C16H14CuI2N2O5 (P-1)
functional: r2SCAN+rVV10
volume of the unit cell (Z = 2): 890.4 Å³

RhAl2 (Fm-3m)
functional: MACE-MPA-0 (machine-learned potential)
volume of the conventional unit cell (12 atoms): 202.2 Å³
volume per atom: 16.85 Å³

CsNb10P5S10 (Amm2)
functional: r2SCAN+rVV10
cell volume: 1174 Å³
number of atoms in the cell: 52

BaPbHf2O6 (P4/mmm)
functional: DFT-LDA
conventional cell volume: 137.7 Å³
number of atoms in the cell: 10

CO2 (Pbcn)
functional: HSE06+D3
remark: doubtful: two programs disagree under rVV10
conventional cell volume: 185.5 Å³
number of atoms in the cell: 12

Cd3ZnS3Se (Pm)
functional: Stillinger-Weber (force field)
volume of the unit cell: 194.3 Å³
number of formula units Z: 1

Ti2Pt (I4/mmm)
functional: r2SCAN meta-GGA
volume of the unit cell (Z = 2): 95.16 Å³
volume per atom: 15.86 Å³

LiCoBr3 (Ama2)
functional: r2SCAN+U+rVV10
volume of the unit cell: 550.8 Å³
number of formula units Z: 4
volume per atom: 27.54 Å³